First-principles data

We ran r²SCAN on LaAg₃P₂S₈ (space group C2/c) and found that its m*_DOS (electrons) is 1.8 m₀, its conduction-band effective DOS at 300 K is 5.9e+19 per cm³, its E_CB2 − E_CB1 is 0.00 eV, its effective mass (holes) is 5.5 m₀, its density-of-states mass md* for holes is 8.6 m₀ and its effective density of states in the valence band at 300 K is 6.4e+20 per cm³.